Simulation summary

Formula  Space group  Method  Remark  ΔH_f [eV atom⁻¹]  experimental value
AgScW2O8  P1  DFT-r2SCAN  -  -2.36  -
KHgBr3  Pm-3m  TPSS  doubtful: it includes the strain energy of another functional's geometry  -0.99  KHgBr3 (phase not stated): formation enthalpy -1.1405 eV/atom
Nb4SbS8  P63/mmc  DFT-r2SCAN  -  -1.14  -
C17H15NO4S  P-1  r2SCAN+rVV10  -  -0.19  -
Ca2Ni3As  R-3m  DFT-r2SCAN  -  -0.39  -
HfCu6Si2  P4/mmm  DFT-r2SCAN  -  -0.21  -
LiBeN  R3m  vdW-DF3-opt2  -  -0.99  -
Sr2Hf7O16  R-3  PBE0  -  -3.58  -
Ni2Cu3Au2  C2/m  DFT-r2SCAN  -  0.03  -
La5Si3  I4/mcm  BEEF-vdW, with its ensemble's spread  -  -0.59  -
Tb3GaO6  Cmc21  r2SCANh  -  -3.48  -
CsRbCa2Sb2  P4mm  r2SCAN+SOC  -  -1.01  -